Calculated properties

compound & space group & method & result \\
\hline
V2Co9Al & No. 123 & r²SCAN & interband ε2 (3 eV) 25; interband ε2 (5 eV) 6.1 \\
Fe15Si & No. 221 & r²SCAN & interband ε2 (3 eV) 15; interband ε2 (5 eV) 6.1 \\
Ni5GaAs2 & Immm & r²SCAN & interband ε2 (0.5 eV) 70; interband ε2 (0.75 eV) 66; interband ε2 (1 eV) 38; interband ε2 (1.25 eV) 32; interband ε2 (1.5 eV) 27; interband ε2 (2 eV) 15 \\
Pd8AuBi2 & C2/m & r²SCAN & interband ε2 (0.5 eV) 104; interband ε2 (0.75 eV) 65; interband ε2 (1 eV) 47; interband ε2 (1.25 eV) 33; interband ε2 (1.5 eV) 27; interband ε2 (2 eV) 20 \\